Simulation summary

Calculations on PbBrCl in Pnma, No. 62 with r²SCAN+rVV10 yield a crystal density of 6.58 g/cm3, an energy above the convex hull of competing phases of -18 meV atom⁻¹ and a cohesive energy Ec of 3.24 eV atom⁻¹.
Calculations on an Al_Ga center (6-fold site) in Ga₃Te₄ in I4₁/amd, No. 141 (1 of 12 replaced) with DFT (PBE) yield an energy of substitution of -0.52 eV.